With PBEsol, we obtain for tetragonal ordered CdTe0.5S0.5 in P4/mmm, No. 123 a unit-cell volume (4 atoms) of 94.98 Å³.
Calculations on cubic Mo3Ni in Pm-3m, No. 221 with PBE yield a unit-cell volume of 58.12 Å³ and a number of formula units Z of 1.